Computed values

crystal & symmetry & functional & remark & result \\
\hline
BeWCl$_{5}$ & C2/m & r2SCAN+U+rVV10 & - & maximum local magnetic moment 1.89 μ_B; saturation magnetization 0.00 T; energy by which FM order is favored over the best competing order -42 meV per magnetic atom \\
SrEuPt$_{2}$ & Cmcm & DFT (r2SCAN) & - & maximum local magnetic moment 6.69 μ_B; saturation magnetization 0.00 T; Fermi-level spin polarization magnitude 0.0 %; energy by which FM order is favored over the best competing order -2 meV per magnetic atom \\
YFeCo & Imma & DFT (r2SCAN) & - & maximum local magnetic moment 2.71 μ_B; Fermi-level spin polarization magnitude 40 % \\
Rb2KAgF6 & I4/m & DFT (r2SCAN) & - & maximum local magnetic moment 0.96 μ_B; saturation magnetization 0.00 T; energy by which FM order is favored over the best competing order -2 meV per magnetic atom \\
HfTiTc & I4mm & DFT (r2SCAN) & the magnetic order is undecided & maximum local magnetic moment 0.52 μ_B; saturation magnetization 0.25 T; Fermi-level spin polarization magnitude 27 %; energy by which FM order is favored over the best competing order 0.0 meV per magnetic atom \\
NpCoB$_{4}$ & Pbam & DFT (PBEsol) & the magnetic order is undecided & maximum local magnetic moment 2.45 μ_B; saturation magnetization 0.63 T; Fermi-level spin polarization magnitude 62 % \\
CuMnF6 & P-1 & r2SCAN+U & - & maximum local magnetic moment 2.55 μ_B \\
UO & P6$_{3}$/mmc & DFT (r2SCAN) & - & maximum local magnetic moment 1.92 μ_B; saturation magnetization 0.00 T; Fermi-level spin polarization magnitude 0.0 %; energy by which FM order is favored over the best competing order -50 meV per magnetic atom \\
Ba$_{2}$Ac$_{3}$As$_{4}$ & C2/m & DFT (r2SCAN) & - & maximum local magnetic moment 0.04 μ_B \\
Mn(NH3)Te & P21/m & r2SCAN+rVV10 & - & maximum local magnetic moment 3.91 μ_B; saturation magnetization 0.00 T; energy by which FM order is favored over the best competing order -171.5 meV per magnetic atom \\
TiH & Fm$\bar{3}$m & DFT (r2SCAN) & - & maximum local magnetic moment 0.75 μ_B; saturation magnetization 0.00 T; Fermi-level spin polarization magnitude 0.0 %; energy by which FM order is favored over the best competing order -1.7 meV per magnetic atom \\
La$_{2}$Ni$_{2}$O$_{5}$ & I4/mmm & DFT (r2SCAN) & - & maximum local magnetic moment 1.04 μ_B; saturation magnetization 0.00 T; Fermi-level spin polarization magnitude 0.0 %; energy by which FM order is favored over the best competing order -64 meV per magnetic atom \\
MgVO$_{3}$ & Pnma & DFT (r2SCAN) & - & maximum local magnetic moment 0.82 μ_B; saturation magnetization 0.25 T; Fermi-level spin polarization magnitude 100 %; energy by which FM order is favored over the best competing order 5 meV per magnetic atom \\
CuFeO(PO$_{4}$) & Pnma & r2SCANh & - & maximum local magnetic moment 3.90 μ_B; saturation magnetization 0.00 T; energy by which FM order is favored over the best competing order -23 meV per magnetic atom \\
CoMn$_{2}$F$_{6}$ & Immm & r2SCAN+U & - & maximum local magnetic moment 4.39 μ_B; saturation magnetization 0.81 T; energy by which FM order is favored over the best competing order -13 meV per magnetic atom \\
ThCo$_{2}$Ga$_{2}$ & I4/mmm & DFT (r2SCAN) & - & maximum local magnetic moment 1.33 μ_B; saturation magnetization 0.00 T; Fermi-level spin polarization magnitude 0.0 %; energy by which FM order is favored over the best competing order -76 meV per magnetic atom \\